A neutral P interstitial in Ga6P2As3Sb [Pmm2] (relative to the pure elements, supercell of 24 atoms) was studied in GGA-PBEsol, where its defect formation enthalpy ΔHf equals 2.52 eV.